{"compound": "Fm-3m VN(100)/P63/mmc Mg(10-11) stack", "method": "r2SCAN+rVV10", "W_sep [J/m^2]": 1.46, "shortest film–substrate distance [Å]": 2.12, "contact potential difference [eV]": -0.154}
{"compound": "Tl2EuP4O12", "space_group": "I-4", "method": "r2SCAN", "average net Bader charge per Tl atom [e]": 0.84, "average net Bader charge per Eu atom [e]": 1.74, "average net Bader charge per P atom [e]": 3.85, "average net Bader charge per O atom [e]": -1.57}
{"compound": "4H-SiC", "space_group": "P63mc", "system": "H interstitial paired with B replacing C (H_i–B_C)", "method": "HSE06", "pair binding energy (positive = bound) for p-type limit, EF = Ev [eV]": 0.98, "pair binding energy (positive = bound) for EF = Ev + Eg/2 [eV]": 1.67, "pair binding energy (positive = bound) for n-type limit, EF = Ec [eV]": -0.53, "pair binding energy (positive = bound) for neutral defects [eV]": 3.41}
{"compound": "Ta7Bi intermetallic", "space_group": "Pm-3", "method": "r2SCAN", "net magnetization [μB/atom]": 0.0}
{"compound": "yttrium scandium nitride YSc7N8", "space_group": "Fm-3m", "system": "neutral Sc vacancy (VSc) (site 1 of 2), 32-atom supercell", "method": "optB88-vdW", "computed gap between the highest occupied and lowest unoccupied levels [eV]": 0.000}
{"compound": "NbGe2", "space_group": "I4/mmm", "method": "PBEsol+DMFT", "maximum PM-phase persistent d-shell moment [μB]": 0.060, "instantaneous d-shell moment (maximum over sites) [μB]": 1.732, "m*/m_band": 1.073}
{"compound": "Cd4In5Ga3S16", "space_group": "R-3m", "method": "r2SCAN", "density ρ [g/cc]": 4.68, "cohesive energy (E_coh) [eV/atom]": 3.34}
{"compound": "magnesium silver iodide MgAgI3", "space_group": "R-3", "method": "r2SCAN", "softest optical mode frequency at q = 0 (negative if unstable) [cm-1]": 25.70, "one-third of the trace of the high-frequency dielectric tensor": 4.201, "long-wavelength refractive index n∞ averaged over polarisation directions": 2.050, "ne − no": -0.230}